Task: estimate the Stillinger-Weber (force field) result for CdHgTe₂ (R3m, #160).
Answer: cell volume (hexagonal axes) 406.1 Å³, number of formula units Z 3 and volume per atom 33.84 Å³

Q: What does B3LYP give for RbTiO(AsO4) (Pna21)?
A: The volume of the unit cell is 986.2 Å³ and the number of formula units Z is 8.

Q: What does r2SCAN give for zinc-blende InSb (F-43m)?
A: The volume of the conventional unit cell is 281.9 Å³ and the number of formula units Z is 4.

Q: What does PBEsol give for SnO2 (Fd-3m)?
A: The cell volume is 716.9 Å³ and the number of atoms in the cell is 48.

Q: What does r2SCAN give for TaMnGe (P-62m)?
A: The unit-cell volume is 134.8 Å³ and the number of atoms in the cell is 9.

Q: What does r2SCAN+rVV10 give for LiInI₂ (R-3m, #166)?
A: The unit cell volume (hexagonal axes) is 400.9 Å³ and the number of formula units Z is 3.

Q: What does SevenNet-l3i5 (machine-learned potential) give for AgAuCu₂F₁₂ (C2, #5)?
A: The cell volume (Z = 2) is 414.4 Å³.

Q: What does PET-OMat-S (machine-learned potential) give for MgCoGe (P4/nmm, #129)?
A: The volume of the unit cell (Z = 2) is 93.80 Å³ and the volume per atom is 15.63 Å³.

Q: What does r2SCAN give for LiLuIn₂ (Fm-3m, #225)?
A: The cell volume (16 atoms) is 361.3 Å³.

Task: estimate the PBEsol result for ZrScCu (P4/nmm, #129).
Answer: cell volume (Z = 2) 113.4 Å³ and volume per atom 18.91 Å³

Task: estimate the vdW-DF-cx result for K₂PtSe₂ (Immm, #71).
Answer: volume of the unit cell (10 atoms) 265.5 Å³

Task: estimate the vdW-DF-cx result for SmCrO3 (Pnma).
Answer: unit cell volume 222.2 Å³ and number of atoms in the cell 20

Task: estimate the HSE06 result for SrSbO₃ (C2/m, #12).
Answer: unit cell volume (Z = 4) 285.7 Å³

Task: estimate the r2SCAN result for NiO (R-3m, #166).
Answer: cell volume (hexagonal axes) 54.08 Å³, number of formula units Z 3 and volume per atom 9.014 Å³

Task: estimate the r2SCAN result for Sc9Ni2Pd (Immm).
Answer: conventional cell volume 489.7 Å³, number of formula units Z 2 and volume per atom 20.40 Å³

Task: estimate the EAM (force field) result for WTa2Mo6 (P-31m).
Answer: cell volume 144.9 Å³ and number of formula units Z 1

Q: What does PBEsol give for K2ZrWO6 (Fm-3m)?
A: The unit cell volume is 522.4 Å³, the number of atoms in the cell is 40 and the volume per atom is 13.06 Å³.

Task: estimate the LDA result for chalcopyrite CuInS2 (I-42d).
Answer: cell volume (16 atoms) 324.6 Å³

Task: estimate the PBEsol result for CrMnRu₂ (C2/m, #12).
Answer: conventional cell volume (8 atoms) 102.4 Å³

Q: What does LDA give for ReTe2 (P-3m1)?
A: The unit-cell volume (3 atoms) is 70.80 Å³ and the volume per atom is 23.60 Å³.

Task: estimate the r2SCAN+D3(BJ) result for Zr₂Pt₂Se₅Te₃ (P3m1, #156).
Answer: unit cell volume 299.6 Å³ and number of formula units Z 1

Task: estimate the SevenNet-l3i5 (machine-learned potential) result for antiperovskite Co₃InN.
Answer: unit cell volume 57.23 Å³ and number of formula units Z 1

Task: estimate the r2SCAN result for MoSi₂C₃ (Cmc2₁, #36).
Answer: unit cell volume 268.3 Å³ and number of atoms in the cell 24

Q: What does SevenNet-l3i5 (machine-learned potential) give for Fe₂SeTe (P-6m2, #187)?
A: The volume of the unit cell is 67.54 Å³, the number of formula units Z is 1 and the volume per atom is 16.89 Å³.